Calculated properties

[DFT-r2SCAN] LaCoNi4 in Cmmm: volume per atom = 14.2 Å³/atom
[DFT-r2SCAN] ZnAlPSe in R3m: elastic constant C11 = 140 GPa, elastic constant C12 = 49.7 GPa, elastic constant C13 = 41.1 GPa, elastic constant C33 = 151 GPa, elastic constant C44 = 35.7 GPa, elastic constant C14 = -12.8 GPa
[DFT-r2SCAN] RhPS in Pca21: shear modulus G = 113 GPa, elastic modulus = 278 GPa, Poisson's ratio σ = 0.23, density = 6.06 g/cm³, bulk modulus under hydrostatic loading = 170 GPa, universal anisotropy index A^U = 0.35 [measured: RhPS (pyrite type): density = 6.14 g/cm³ (298 K, X-ray density)]
[DFT-r2SCAN] K3Bi2(PO4)3 in C2/c: electron effective mass along c = 0.93 m0, b-axis electron effective mass = 1.0 m0, electron effective mass m* parallel to the reciprocal axis a* = 6.9 m0